DFT results

La6SnAs2Te3 in C2/m was studied in r2SCAN+rVV10, where its volume of the conventional unit cell (24 atoms) equals 783.6 Å³.